Calculated properties

1. AuICl2 (C2/m): r2SCAN+D4 conventional cell volume 487.4 Å³, number of formula units Z 4, volume per atom 30.46 Å³
2. RaAc2Te3S3 (P21/m, No. 11): r2SCAN+rVV10 conventional cell volume (18 atoms) 548.6 Å³, volume per atom 30.48 Å³
3. RhRuAl2 (Fm-3m, No. 225): DFT-LDA conventional cell volume (16 atoms) 205.7 Å³
4. PbHgSSe (R-3m, No. 166): PET-MAD-S 1.6 (machine-learned potential) conventional cell volume (hexagonal axes) 605.9 Å³, number of atoms in the cell 24
5. Ga4PAs2Sb (Pmm2, No. 25): DFT-LDA conventional cell volume 181.5 Å³, number of formula units Z 1, volume per atom 22.68 Å³
6. Ga2HfS4 (P3m1): r2SCAN+rVV10 conventional cell volume (Z = 1) 155.0 Å³, volume per atom 22.14 Å³
7. FeC2N2Se2 (C2/m): rVV10 (remark: not the ground state) conventional cell volume (Z = 2) 256.9 Å³, volume per atom 18.35 Å³
8. Ga2SeS (P63mc, No. 186): r2SCAN+D4 conventional cell volume (8 atoms) 185.0 Å³
9. AgSc2AsSe2 (I-4m2): PET-OMat-S (machine-learned potential) conventional cell volume (12 atoms) 339.5 Å³
10. Pt2Si3C3Sn2 (R3m, No. 160): rev-vdW-DF2 conventional cell volume (hexagonal axes) 449.7 Å³, number of formula units Z 3
11. V2SSe2Te (P3m1, No. 156): PBE+D3(BJ) conventional cell volume 118.0 Å³, number of formula units Z 1, volume per atom 19.67 Å³
12. CuSiPS (R3m, No. 160): r2SCAN meta-GGA conventional cell volume (hexagonal axes, 12 atoms) 211.9 Å³, volume per atom 17.66 Å³
13. AlYPd2 (P4/mmm, No. 123): HSE06 hybrid DFT conventional cell volume 71.03 Å³, number of formula units Z 1, volume per atom 17.76 Å³
14. Cd3SnS3Se (R3m, No. 160): r2SCAN meta-GGA conventional cell volume (hexagonal axes, 24 atoms) 527.6 Å³, volume per atom 21.98 Å³
15. Ir10CuPd (P-6m2): DFT (PBEsol) conventional cell volume 167.7 Å³, number of formula units Z 1
16. ZrPd2P2 (P-3m1, No. 164): r2SCAN+rVV10 conventional cell volume (5 atoms) 82.01 Å³
17. Si3CSe8 (C2): vdW-DF2 conventional cell volume (24 atoms) 756.3 Å³, volume per atom 31.51 Å³
18. CN6O (Pnma): r2SCAN+D3(BJ)-ATM conventional cell volume (Z = 4) 424.9 Å³
19. Na2HfWO6 (R-3, No. 148): MS1 conventional cell volume (hexagonal axes, 30 atoms) 360.6 Å³
20. μ-Nb6Ni7: r2SCAN meta-GGA conventional cell volume (hexagonal axes, 39 atoms) 533.3 Å³
21. CdSnCl4 (C2/m): rev-vdW-DF2 conventional cell volume 327.8 Å³, number of atoms in the cell 12
22. Ga3AsP2 (P3m1): revPBE conventional cell volume (Z = 1) 136.3 Å³, volume per atom 22.72 Å³
23. ZrSe3 (zirconium triselenide) (P21/m, No. 11): r2SCAN+D3(BJ) conventional cell volume (Z = 2) 191.8 Å³
24. Cu3Be8Si (R3m, No. 160): r2SCAN meta-GGA conventional cell volume (hexagonal axes, 36 atoms) 322.9 Å³, volume per atom 8.970 Å³